Computed values

Crystal, Symmetry, Method, Density [g/cm3], Cohesive energy (E_coh) [eV/atom], Density of states at the Fermi level [per eV per atom]
ThRh3B, Pm-3m, DFT (r2SCAN), 11.91, 6.62, 0.08